Computed values

According to r²SCAN, trigonal In6AsSb5 in P3m1, no. 156 has a unit cell volume (12 atoms) of 409.5 Å³.
According to r²SCAN+rVV10, orthorhombic Ba3Ge4C2 in Ibam, no. 72 has a unit cell volume (Z = 4) of 968.4 Å³.
According to r²SCAN+rVV10, triclinic C18H24Cl2N4O2 in P-1, no. 2 has a conventional cell volume of 448.0 Å³ and a number of formula units Z of 1.
At the r²SCAN level, orthorhombic GdNiO3 shows a unit cell volume (Z = 4) of 214.6 Å³ and a volume per atom of 10.73 Å³.
At the PET-OMat-S (machine-learned potential) level, TiNbCo6 in Fm-3m shows a volume of the unit cell of 376.8 Å³, a number of formula units Z of 4 and a volume per atom of 11.78 Å³.
According to r²SCAN+rVV10, orthorhombic BaCa3Pt in Pmn21, no. 31 has a unit cell volume (10 atoms) of 394.1 Å³ and a volume per atom of 39.41 Å³.
According to HSE06, tetragonal Ba2MgWN4 in I-4, no. 82 has a cell volume of 280.0 Å³ and a number of atoms in the cell of 16.
At the HSE12+SOC level, Ta3Nb4Mo in Im-3m shows a unit cell volume (16 atoms) of 281.5 Å³.
According to PBEsol+D3(BJ), tetragonal ZnCdTe2 in P-4m2, no. 115 has a unit cell volume of 121.7 Å³ and a number of formula units Z of 1.
According to LDA, rhombohedral InAl5N4As2 in R3, no. 146 has a cell volume V (hexagonal axes) of 554.4 Å³, a number of atoms in the cell of 36 and a volume per atom of 15.40 Å³.
According to r²SCAN+U, hexagonal Li4FeRh5O11 in P63/mmc, no. 194 has a unit cell volume (Z = 2) of 411.2 Å³ and a volume per atom of 9.790 Å³.
At the r²SCAN+U level, orthorhombic RbLiMnO3 in Cmcm, no. 63 shows a unit-cell volume of 300.7 Å³ and a number of formula units Z of 4.